DFT results

orthorhombic GaN2Ti4 (space group Cmcm, no. 63)
functional: r2SCAN
ρ: 5.56 g/cm³
energy relative to the most stable decomposition products: 31 meV atom⁻¹
cohesive energy: 5.83 eV atom⁻¹
DOS at E_F: 0.43 per eV per atom

orthorhombic BaMn2O4 (space group Pbcn, no. 60)
functional: r2SCAN+U
ρ: 5.18 g/cm³
energy relative to the most stable decomposition products: 4 meV atom⁻¹

tetragonal MgY4Zn (space group P4/mmm, no. 123)
functional: r2SCAN
ρ: 4.385 g/cm³
average nearest-neighbor distance ⟨d_NN⟩: 3.183 Å
a: 3.643 Å
c lattice constant: 12.71 Å
⟨d⟩ from the Mg site to its 8 NNs: 3.273 Å

Cr3Ga (space group Pm-3n)
functional: r2SCAN
ρ: 6.54 g/cm³
cohesive energy: 3.33 eV atom⁻¹
DOS at E_F: 0.41 per eV per atom

54.8Al2O3-41.3SiO2-4B2O3 glass (mol%)
functional: r2SCAN+rVV10
remark: a learned potential made the glass
mass density: 2.841 g/cm³
Young's modulus: 121.384 GPa
average number of nearest neighbors per cation: 4.282
mean bond length: 1.745 Å
per-atom formation energy: -3.074 eV atom⁻¹

Y2RuO6 (space group C2/c)
functional: r2SCAN
ρ: 5.46 g/cm³
energy relative to the most stable decomposition products: 21 meV atom⁻¹
cohesive energy: 6.12 eV atom⁻¹

monoclinic Mo9O25 (space group Pc, no. 7)
functional: r2SCAN+U
ρ: 4.02 g/cm³

clinopyroxene GeMgO3
functional: r2SCAN
ρ: 4.43 g/cm³
energy relative to the most stable decomposition products: -8 meV atom⁻¹
cohesive energy: 5.17 eV atom⁻¹
measured: GeMgO3 (ilmenite, R-3): density = 4.97 g/cm³

Ge40Ga11Se49 glass
functional: r2SCAN+rVV10
remark: a learned potential made the glass
mass density: 4.837 g/cm³
Young's modulus: 35.464 GPa
average number of nearest neighbors per atom: 3.147
mean bond length: 2.494 Å
per-atom formation energy: -0.221 eV atom⁻¹

Al0.54Si0.26Hf0.2O1.093N0.425 glass
functional: r2SCAN+rVV10
remark: a learned potential made the glass
mass density: 4.596 g/cm³
Young's modulus: 161.323 GPa
average number of nearest neighbors per cation: 4.704
mean bond length: 1.885 Å
per-atom formation energy: -2.653 eV atom⁻¹

BaSrTiF6 (space group Imm2)
functional: r2SCAN+U
ρ: 4.57 g/cm³
energy relative to the most stable decomposition products: 76 meV atom⁻¹

tetragonal Be2CaPt2 (space group I4/mmm, no. 139)
functional: LDA
ρ: 10.12 g/cm³
energy relative to the most stable decomposition products: 48 meV atom⁻¹
DOS at E_F: 0.22 per eV per atom

hexagonal N3ScZn3 (space group P63/mmc, no. 194)
functional: r2SCAN
ρ: 5.89 g/cm³
energy relative to the most stable decomposition products: -9 meV atom⁻¹
cohesive energy: 3.90 eV atom⁻¹

rhombohedral Mn3PtSi4 (space group R3, no. 146)
functional: r2SCAN
ρ: 7.83 g/cm³
energy relative to the most stable decomposition products: 94 meV atom⁻¹
cohesive energy: 4.59 eV atom⁻¹
DOS at E_F: 0.61 per eV per atom

Pd3B2 (space group Pmn21), no spin
functional: r2SCAN
ρ: 9.12 g/cm³
cohesive energy: 5.13 eV atom⁻¹
DOS at E_F: 0.24 per eV per atom

MgZnSeS (space group R3m)
functional: r2SCAN
ρ: 3.67 g/cm³
energy relative to the most stable decomposition products: 25 meV atom⁻¹
cohesive energy: 3.40 eV atom⁻¹

Si0.85Ta0.15O1.359N0.477 glass
functional: a learned potential
mass density: 3.322 g/cm³
atomic number density: 71.439 atoms/nm³
coordination number averaged over all cations: 4.134

tetragonal MoO5Ta (space group P4/nmm, no. 129)
functional: r2SCAN
ρ: 6.083 g/cm³
average nearest-neighbor distance ⟨d_NN⟩: 1.822 Å
a: 7.028 Å
c lattice constant: 3.945 Å
first-shell ⟨d⟩ at the Ta site: 1.869 Å

As54Se34Te12 glass
functional: a learned potential
mass density: 4.545 g/cm³
atomic number density: 33.136 atoms/nm³
average number of nearest neighbors per atom: 2.558

Pd3Ge (space group I4/mcm)
functional: r2SCAN
ρ: 10.9 g/cm³

rhombohedral B6InNi2Pr4 (space group R-3m, no. 166)
functional: r2SCAN
ρ: 7.02 g/cm³
energy relative to the most stable decomposition products: 41 meV atom⁻¹
DOS at E_F: 0.30 per eV per atom

Y2Ir2O7 (space group Fd-3m)
functional: r2SCAN
ρ: 8.53 g/cm³

monoclinic Ga3O6Rh (space group P21/m, no. 11)
functional: r2SCAN
ρ: 6.30 g/cm³
energy relative to the most stable decomposition products: 16 meV atom⁻¹
cohesive energy: 4.88 eV atom⁻¹

amorphous As45Te32Se23
functional: r2SCAN+rVV10
remark: a learned potential made the glass
mass density: 4.996 g/cm³
Young's modulus: 18.117 GPa
average number of nearest neighbors per atom: 2.470
mean bond length: 2.554 Å
per-atom formation energy: 0.061 eV atom⁻¹